Computed values

HSE06 with independent particles, at long wavelengths gives NaLaPt₂O₆ (No. 11) (wavelength: 288) a n(0) (HSE06, IPA) of 2.37 and a static-limit birefringence Δn(0) at the HSE06 independent-particle level of 0.171.